MnCo5 (Amm2, orthorhombic) by SevenNet-l3i5 (machine-learned potential) => volume of the unit cell 126.5 Å³, number of formula units Z 2
Mg2AuSn (P4/mmm, tetragonal) by r²SCAN => volume of the unit cell 82.67 Å³, number of formula units Z 1
CaCd5As4 (P-3m1) by PBEsol => volume of the unit cell 231.1 Å³, number of formula units Z 1
Ta4Ti3 (P6/mmm, hexagonal) by r²SCAN => volume of the unit cell 123.8 Å³, number of formula units Z 1
tricalcium aluminate (I4/mmm, tetragonal) by r2SCAN+D4 => volume of the unit cell (22 atoms) 250.6 Å³
Sc2ZrPd3 (P4/mmm, tetragonal) by r2SCAN+SOC => volume of the unit cell (Z = 1) 108.1 Å³
Co3NiSi8 (Cmmm, orthorhombic) by revPBE => volume of the unit cell (Z = 2) 315.6 Å³
LaRh2AsP (I4mm, tetragonal) by r²SCAN => volume of the unit cell (10 atoms) 184.3 Å³, volume per atom 18.43 Å³
GaTaO2 (P21/m) by r²SCAN => volume of the unit cell 720.5 Å³, number of atoms in the cell 48
NiGaF6 (P-1, triclinic) by r2SCAN+U => volume of the unit cell 88.40 Å³, number of formula units Z 1, volume per atom 11.05 Å³
Ca2ZnS3 (P-3m1, trigonal) by r²SCAN => volume of the unit cell (Z = 1) 124.2 Å³
Sc3As2Se (Immm, orthorhombic) by r²SCAN => volume of the unit cell 245.5 Å³, number of atoms in the cell 12, volume per atom 20.46 Å³
HfTi2Pt9 (P-3m1, trigonal) by r²SCAN => volume of the unit cell (12 atoms) 185.1 Å³, volume per atom 15.42 Å³
NiAuAg2 (R3m, rhombohedral) by HSE06 => volume of the unit cell (hexagonal axes, Z = 3) 195.7 Å³
Nb6AuIn (P4/mmm) by r²SCAN => volume of the unit cell (Z = 1) 145.2 Å³
VW3Cr4 (P4/mmm, tetragonal) by PBEsol => volume of the unit cell 104.8 Å³, number of atoms in the cell 8, volume per atom 13.09 Å³
HgZn7Te8 (Pm) by SevenNet-0 (machine-learned potential) => volume of the unit cell 485.7 Å³, number of atoms in the cell 16
HfNb2MoC4 (C2/m, monoclinic) by LDA => volume of the unit cell (Z = 2) 173.1 Å³, volume per atom 10.82 Å³
TaV3C4 (Pm-3m, cubic) by LDA => volume of the unit cell 73.86 Å³, number of atoms in the cell 8
K2NaGaH6 (Fm-3m, cubic) by PBEsol+D3(BJ) => volume of the unit cell 490.4 Å³, number of atoms in the cell 40
ZrNb8 (R-3, rhombohedral) by r²SCAN => volume of the unit cell (hexagonal axes) 499.5 Å³, number of atoms in the cell 27, volume per atom 18.50 Å³
CuAu-ordered GaAlAs2 (P-4m2, tetragonal) by LDA => volume of the unit cell 89.43 Å³, number of atoms in the cell 4
YZr2Cu (P4mm, tetragonal) by HISS+SOC => volume of the unit cell 91.42 Å³, number of formula units Z 1
LaGe (Cmcm) by r²SCAN => volume of the unit cell (16 atoms) 431.0 Å³